According to LDA, Al4As3In2P3 in #156 has a unit cell volume of 273.8 Å³ and a number of atoms in the cell of 12.
According to r2SCAN+U+rVV10, BrCoO3Sr2 in #11 has a unit cell volume (14 atoms) of 231.6 Å³.
According to r2SCAN, PdSn4 in #68 has a unit cell volume of 483.5 Å³ and a number of formula units Z of 4.
According to MACE-MPA-0 (machine-learned potential), AlAuS2 in #12 has a unit cell volume of 145.9 Å³ and a number of atoms in the cell of 8.
At the r2SCAN level, W5MoN6 in Imm2 shows a unit cell volume (Z = 2) of 249.0 Å³.
At the r2SCAN level, TaS (tantalum monosulfide) in #194 shows a unit cell volume of 61.15 Å³, a number of formula units Z of 2 and a volume per atom of 15.29 Å³.
According to r2SCAN+D3(BJ)+SOC, CdHgSe2Te2Zn2 in #3 has a unit cell volume of 225.2 Å³ and a number of formula units Z of 1.
At the r2SCAN+rVV10 level, Bi2LaS6Sb in #11 shows a unit cell volume (Z = 2) of 519.2 Å³.
According to PET-MAD-S 1.6 (machine-learned potential), Nb6PdW in #139 has a unit cell volume of 278.7 Å³, a number of formula units Z of 2 and a volume per atom of 17.42 Å³.
According to LDA, CuGaSe2 (copper gallium selenide) in #156 has a unit cell volume (Z = 1) of 85.44 Å³.
According to PBE, GeO4Pb in #65 has a unit cell volume (Z = 2) of 146.0 Å³.
At the r2SCAN level, Co2MnSn in #225 shows a unit cell volume (16 atoms) of 210.7 Å³.
According to r2SCAN, LiLuO2 in #141 has a unit cell volume of 190.7 Å³, a number of formula units Z of 4 and a volume per atom of 11.92 Å³.
At the PBEsol level, BiNbO4 in I41/a shows a unit cell volume (Z = 4) of 316.8 Å³.
According to r2SCAN+rVV10, BiIn3S6 in #11 has a unit cell volume (Z = 2) of 462.0 Å³.
At the BLYP level, AuCdY2 in #225 shows a unit cell volume of 404.3 Å³, a number of atoms in the cell of 16 and a volume per atom of 25.27 Å³.
At the r2SCAN+rVV10 level, C6H4BrNO3 in #14 shows a unit cell volume (60 atoms) of 693.0 Å³.
According to AM05, V2C in Pbcn has a unit cell volume of 127.0 Å³ and a number of atoms in the cell of 12.
At the PBE level, SnZr5N8 in F-43m shows a unit cell volume of 769.8 Å³ and a number of formula units Z of 4.
At the PET-MAD-S 1.6 (machine-learned potential) level, In2B2N3As in Cm shows a unit cell volume of 203.6 Å³ and a number of atoms in the cell of 16.
According to r2SCAN, Cu2O2S2Sr2Zn in #139 has a unit cell volume of 283.0 Å³ and a number of formula units Z of 2.
At the r2SCAN+U level, BaNi2V2O8 (barium nickel vanadate) in #148 shows a unit cell volume (hexagonal axes, 39 atoms) of 494.5 Å³.
According to LDA, TiP-type molybdenum monocarbide has a unit cell volume (8 atoms) of 80.90 Å³.
At the r2SCAN level, ordered Ta0.25Nb0.75N in #12 shows a unit cell volume of 172.7 Å³ and a number of atoms in the cell of 16.